| crystal | symmetry | system | functional | remark | result | experimental value |
|---|---|---|---|---|---|---|
| MgPdAuGa | Pmmm | - | r²SCAN | - | ⟨q_Bader⟩(Mg) 1.63 e; ⟨q_Bader⟩(Pd) -0.84 e; ⟨q_Bader⟩(Au) -1.17 e; ⟨q_Bader⟩(Ga) 0.38 e | - |
| A15 V3Si | Pm-3n | -3% [110] uniaxial strain | WC | - | calculated electronic band gap 0.00 eV | unstrained V3Si (Pm-3n): band gap = 0 eV (a metal, no gap) |
| BaLa2CoO5 | Immm | - | r2SCAN+U | - | electron m* (∥ c) 0.63 m₀; electron effective mass along b 0.98 m₀; m_e*[100] 1.6 m₀ | - |
| LaMg2Ni9 | R-3m | - | r²SCAN | - | EFG V_zz (La) 1.62 ×10²¹ V/m²; asymmetry parameter of the electric field gradient at La 0.00; absolute value of eQV_zz/h at the lanthanum nucleus 8.09 MHz; highest zero-field quadrupole resonance frequency of the La nuclei 1.73 MHz; EFG V_zz (Mg) 0.07 ×10²¹ V/m²; asymmetry parameter of the electric field gradient at Mg 0.00 | - |
| FeRh2In | Pm-3m | - | SOGGA | - | net magnetic moment μ 1.05 μ_B/atom | - |
| Tl3TmSe3 | P2_1/m | - | r2SCAN+rVV10 | 4f levels left out | convex hull distance ΔE_hull 6 meV atom⁻¹; ρ 7.91 g cm⁻³; DFT+SOC formation energy -1.047 eV per atom | - |
| Na2TiTe3O12 | C2/m | - | r²SCAN | - | conduction-band effective mass 0.55 m₀ | - |
| MnCoPtNi6 | Cm | - | GGA-PBEsol | - | ΔE_f -0.04 eV per atom | - |
| MnNi4Ga | C2/m | - | r²SCAN | - | bulk modulus B 183 GPa | - |
| PdSe2O5 | C2/c | at 300 kelvin | r2SCAN+rVV10 | - | phonon frequency at which cumulative κ_lat reaches 50% of the total 41 cm^-1; phonon frequency at which cumulative κ_lat reaches 90% of the total 181 cm^-1 | - |
| Ca3AsCl3 | Pm-3m | hydrogen in an interstitial position | r2SCAN+rVV10 with HSE06 band edges | further charges may be stable | E(+1/-1) - E_VBM 1.32 eV; E_CBM - E(+1/-1) 1.40 eV | - |
| La2Pt4CuGe3 | P-4m2 | - | r²SCAN | - | ρ 11.6 g cm⁻³ | - |